Task: estimate the DFT (r2SCAN) result for Na2RbPO4 (No. 31).
Answer: volume of the conventional unit cell (Z = 2) 238.4 Å³